Simulation summary

fcc Ir (Fm-3m), dilute Bi solute by r²SCAN (remark: it replaces Ir) -> solution energy referenced to the solute's elemental chemical potential 2.94 eV, enthalpy of solution at saturation 3.02 eV, solute relaxation volume 8.3 Å³ per solute atom, strongest impurity–vacancy binding energy (vacancy on a neighbouring site) 0.71 eV
niobium phosphide (#109), dilute solid solution of aluminum by r²SCAN (remark: it replaces Nb; with a chemical potential of -2.11 eV for the replaced atom) -> solution energy referenced to the solute's elemental chemical potential 0.93 eV
MgNi2Sn (Fm-3m), dilute Mn solute by r²SCAN (remark: it replaces Mg; with a chemical potential of -0.43 eV for the replaced atom) -> solution energy referenced to the solute's elemental chemical potential -0.42 eV
WC-type niobium nitride, dilute solid solution of cobalt by r²SCAN (remark: it replaces Nb; with a chemical potential of -1.63 eV for the replaced atom) -> solution energy referenced to the solute's elemental chemical potential 2.00 eV
Ti8CN7 (Fm-3m), dilute Cu solute by r²SCAN (remark: it replaces Ti; with a chemical potential of -2.24 eV for the replaced atom) -> solution energy referenced to the solute's elemental chemical potential 2.35 eV
NiSrGe<sub>3</sub> (#107), dilute solid solution of zirconium by r²SCAN (remark: it replaces Sr; with a chemical potential of -1.79 eV for the replaced atom) -> solution energy referenced to the solute's elemental chemical potential -0.43 eV
AlB2-type scandium diboride, dilute solid solution of copper by r²SCAN (remark: it replaces Sc; with a chemical potential of -2.66 eV for the replaced atom) -> solution energy referenced to the solute's elemental chemical potential 1.05 eV
AlTi<sub>3</sub>C (#221), dilute solid solution of silicon by r²SCAN (remark: it replaces Al; with a chemical potential of -0.95 eV for the replaced atom) -> solution energy referenced to the solute's elemental chemical potential -0.96 eV
full-Heusler AlMnCo<sub>2</sub>, dilute solid solution of tantalum by r²SCAN (remark: it replaces Mn; with a chemical potential of -0.3 eV for the replaced atom) -> solution energy referenced to the solute's elemental chemical potential -1.08 eV
Sn<sub>2</sub>RhLa (#63), dilute solid solution of barium by r²SCAN (remark: it replaces La; with a chemical potential of -1.98 eV for the replaced atom) -> solution energy referenced to the solute's elemental chemical potential -1.26 eV